cubic AgTi3 (space group Pm-3n, #223) by EAM (force field) => unit cell volume (8 atoms) 146.8 Å³
hexagonal Ti4GeC2Se (space group P-6m2, #187) by PET-MAD-S 1.6 (machine-learned potential) => unit cell volume (Z = 1) 107.2 Å³, volume per atom 13.40 Å³